* Mg₅Al₁₄Si₅P₂₄ in P1, triclinic: DFT (PBEsol) calculated band gap 1.60 eV